{"formula": "Nb₂CBr₂", "sg": "R3̄m", "xc": "r2SCAN+rVV10", "net moment per formula unit [μB]": 0.00}
{"formula": "La₃AgGeS₇", "sg": "P6₃", "xc": "r2SCAN meta-GGA", "magnetic moment [μB/formula unit]": 0.00}
{"formula": "CaYPd₄Au₂", "sg": "I4/mmm", "xc": "DFT (PBEsol)", "total spin moment [μB per formula unit]": 0.00}
{"formula": "Mn₂CoIrNi₅", "sg": "Cm", "xc": "r2SCAN meta-GGA", "remark": "another spin order may be lower", "magnetic moment per formula unit [μB]": 13.17}